Simulation summary

crystal  space group  functional  result
tetragonal BaLi₂S₂  I4/mmm  r2SCAN meta-GGA  Li-site V_zz -0.008 ×10²¹ V/m²; asymmetry parameter η of the Li EFG tensor 0.00; Li quadrupolar coupling magnitude 0.0082 MHz; highest-frequency Li NQR line 0.0041 MHz; Ba-site V_zz -0.78 ×10²¹ V/m²; asymmetry parameter η of the Ba EFG tensor 0.00
Mn4InSnC2  P-6m2  r2SCAN meta-GGA  In-site V_zz -14.7 ×10²¹ V/m²; asymmetry parameter η of the In EFG tensor 0.00; In quadrupolar coupling magnitude 274 MHz; highest-frequency In NQR line 45.7 MHz; Sn-site V_zz -15.9 ×10²¹ V/m²; asymmetry parameter η of the Sn EFG tensor 0.00
monoclinic Ge₂RuY₂  C2/m  r2SCAN meta-GGA  Ru-site V_zz 5.27 ×10²¹ V/m²; asymmetry parameter η of the Ru EFG tensor 0.82; Ru quadrupolar coupling magnitude 58.6 MHz; highest-frequency Ru NQR line 16.0 MHz
YZnSn2  P4/mmm  r2SCAN meta-GGA  Sn-site V_zz 19.1 ×10²¹ V/m²; asymmetry parameter η of the Sn EFG tensor 0.45
V6AuAs  Pm-3  r2SCAN meta-GGA  V-site V_zz 3.07 ×10²¹ V/m²; asymmetry parameter η of the V EFG tensor 0.58; V quadrupolar coupling magnitude 3.86 MHz; highest-frequency V NQR line 0.798 MHz; As-site V_zz 1.69 ×10²¹ V/m²; asymmetry parameter η of the As EFG tensor 0.00
rhombohedral Li₂RhSi₂  R-3m  r2SCAN meta-GGA  Si-site V_zz 4.16 ×10²¹ V/m²; asymmetry parameter η of the Si EFG tensor 0.00
hexagonal Co₇V  P-6m2  r2SCAN meta-GGA  V-site V_zz -1.10 ×10²¹ V/m²; asymmetry parameter η of the V EFG tensor 0.00; V quadrupolar coupling magnitude 1.38 MHz; highest-frequency V NQR line 0.295 MHz
tetragonal Ga₂MgMnRh₄  P4/mmm  r2SCAN meta-GGA  Mg-site V_zz -0.04 ×10²¹ V/m²; asymmetry parameter η of the Mg EFG tensor 0.12; Mg quadrupolar coupling magnitude 0.217 MHz; highest-frequency Mg NQR line 0.065 MHz; Rh-site V_zz 0.53 ×10²¹ V/m²; asymmetry parameter η of the Rh EFG tensor 0.35